Compound, Space group, Case, Theory, Remark, Result, measured
Gd3NCl6, P-1, at 300 K, r2SCAN, -, lattice thermal conductivity (a) 0.67 W/(m K); lattice thermal conductivity (b) 0.65 W/(m K); lattice thermal conductivity (c) 0.57 W/(m K), -
CaLa₂Te₄, P2/m, T/K = 300, r²SCAN+rVV10, -, lattice thermal conductivity 2.3 W/(m K); isotopically pure lattice thermal conductivity 2.4 W/(m K); lattice thermal conductivity in 100 nm grains 1.6 W/(m K); lattice thermal diffusivity 2.2 mm²/s; isochoric heat capacity 1.07 MJ/(m³ K); heat capacity weighted anharmonic linewidth percent of frequency 1.4, -
CdSbP, C2, T/K = 300, r²SCAN+rVV10, -, lattice thermal conductivity 2.6 W/(m K); isotopically pure lattice thermal conductivity 2.6 W/(m K); lattice thermal conductivity in 100 nm grains 1.5 W/(m K); lattice thermal diffusivity 1.8 mm²/s; isochoric heat capacity 1.47 MJ/(m³ K); heat capacity weighted anharmonic linewidth percent of frequency 2.1, -
K₂ZnP₂O₇, P4₂/mnm, T/K = 300, r2SCAN, -, lattice thermal conductivity (a) 1.7 W/(m K); lattice thermal conductivity (b) 1.7 W/(m K); lattice thermal conductivity (c) 1.0 W/(m K), -
Na2SnO3, C2/c, at 300 K, r2SCAN, -, lattice thermal conductivity (a) 6.5 W/(m K); lattice thermal conductivity (b) 6.9 W/(m K); lattice thermal conductivity (c) 3.8 W/(m K), -
LiInF₄, Pbcn, T/K = 300, r2SCAN, -, lattice thermal conductivity 3.2 W/(m K); isotopically pure lattice thermal conductivity 3.2 W/(m K); lattice thermal conductivity in 100 nm grains 2.7 W/(m K); lattice thermal diffusivity 1.1 mm²/s; isochoric heat capacity 3.00 MJ/(m³ K); heat capacity weighted anharmonic linewidth percent of frequency 3.5, -
NdYb3S6, P21/m, at 600 K, r²SCAN+rVV10, "metallic, and in good metals electrons carry most of the heat; the lattice part leaves out scattering by electrons, so may be too high", lattice thermal conductivity 1.7 W/(m K); isotopically pure lattice thermal conductivity 1.7 W/(m K); lattice thermal conductivity in 100 nm grains 1.3 W/(m K); lattice thermal diffusivity 0.94 mm²/s; isochoric heat capacity 1.79 MJ/(m³ K); heat capacity weighted anharmonic linewidth percent of frequency 3.1, -
BaBiO(BO₃), C2/m, T/K = 300, r2SCAN, -, lattice thermal conductivity (a) 0.92 W/(m K); lattice thermal conductivity (b) 3.3 W/(m K); lattice thermal conductivity (c) 1.3 W/(m K), -
Ca2ZrO4, Pbam, at 600 K, r2SCAN, -, lattice thermal conductivity (a) 3.5 W/(m K); lattice thermal conductivity (b) 3.3 W/(m K); lattice thermal conductivity (c) 6.5 W/(m K), -
MgCrO₄, C2/m, T/K = 300, r2SCAN, -, lattice thermal conductivity 1.6 W/(m K); isotopically pure lattice thermal conductivity 1.6 W/(m K); lattice thermal conductivity in 100 nm grains 1.6 W/(m K); lattice thermal diffusivity 0.68 mm²/s; isochoric heat capacity 2.39 MJ/(m³ K); heat capacity weighted anharmonic linewidth percent of frequency 6.9, -
YAg₂ScO₄, P3̄m1, T/K = 300, r2SCAN, -, lattice thermal conductivity (a) 8.7 W/(m K); lattice thermal conductivity (b) 8.7 W/(m K); lattice thermal conductivity (c) 14 W/(m K), -
MgZnPtO₄, Imma, T/K = 300, r2SCAN, -, lattice thermal conductivity (a) 27 W/(m K); lattice thermal conductivity (b) 49 W/(m K); lattice thermal conductivity (c) 29 W/(m K), -
CoGa₂S₄, I4̄, T/K = 300, r2SCAN, -, lattice thermal conductivity (a) 15 W/(m K); lattice thermal conductivity (b) 15 W/(m K); lattice thermal conductivity (c) 20 W/(m K), -
MgTeO4, P2/c, at 600 K, r2SCAN, -, lattice thermal conductivity (a) 5.5 W/(m K); lattice thermal conductivity (b) 4.9 W/(m K); lattice thermal conductivity (c) 7.3 W/(m K), -
BiMn(BO₃)₂, P1̄, T/K = 600, r²SCAN+U, -, lattice thermal conductivity (a) 2.9 W/(m K); lattice thermal conductivity (b) 2.6 W/(m K); lattice thermal conductivity (c) 2.3 W/(m K), -
CuCo3Sn2S8, Imm2, at 300 K, r2SCAN, "metallic, and in good metals electrons carry most of the heat; the lattice part leaves out scattering by electrons, so may be too high", lattice thermal conductivity (a) 6.8 W/(m K); lattice thermal conductivity (b) 7.0 W/(m K); lattice thermal conductivity (c) 7.5 W/(m K), -
EuClF, P4/nmm, at 600 K, r2SCAN, -, lattice thermal conductivity (a) 1.7 W/(m K); lattice thermal conductivity (b) 1.7 W/(m K); lattice thermal conductivity (c) 0.99 W/(m K), -
La₂CuP₂O, C2/m, T/K = 300, r2SCAN, -, lattice thermal conductivity (a) 3.6 W/(m K); lattice thermal conductivity (b) 7.4 W/(m K); lattice thermal conductivity (c) 4.0 W/(m K), -
TbMoB4, Pbam, at 600 K, r2SCAN, -, lattice thermal conductivity (a) 12 W/(m K); lattice thermal conductivity (b) 12 W/(m K); lattice thermal conductivity (c) 16 W/(m K), -
BaNiO₂, Cmcm, T/K = 300, r²SCAN+U, -, lattice thermal conductivity (a) 2.6 W/(m K); lattice thermal conductivity (b) 2.7 W/(m K); lattice thermal conductivity (c) 12 W/(m K), -
BaP3, C2/m, at 300 K, r²SCAN+rVV10, -, lattice thermal conductivity 2.8 W/(m K); isotopically pure lattice thermal conductivity 2.8 W/(m K); lattice thermal conductivity in 100 nm grains 1.8 W/(m K); lattice thermal diffusivity 1.9 mm²/s; isochoric heat capacity 1.49 MJ/(m³ K); heat capacity weighted anharmonic linewidth percent of frequency 1.6, -
Mn₄RhS₈, C2/m, T/K = 300, r2SCAN, -, lattice thermal conductivity 5.4 W/(m K); isotopically pure lattice thermal conductivity 5.4 W/(m K); lattice thermal conductivity in 100 nm grains 3.6 W/(m K); lattice thermal diffusivity 2.6 mm²/s; isochoric heat capacity 2.12 MJ/(m³ K); heat capacity weighted anharmonic linewidth percent of frequency 1.2, -
CaWO4, P2/c, at 300 K, r2SCAN, -, lattice thermal conductivity (a) 3.1 W/(m K); lattice thermal conductivity (b) 2.0 W/(m K); lattice thermal conductivity (c) 4.3 W/(m K), CaWO4 (I41/a): thermal conductivity 4.6 W/(m K) (single crystal)
InSbSe4, P2/m, at 600 K, r²SCAN+rVV10, -, lattice thermal conductivity 2.2 W/(m K); isotopically pure lattice thermal conductivity 2.2 W/(m K); lattice thermal conductivity in 100 nm grains 1.7 W/(m K); lattice thermal diffusivity 1.4 mm²/s; isochoric heat capacity 1.58 MJ/(m³ K); heat capacity weighted anharmonic linewidth percent of frequency 4.5, -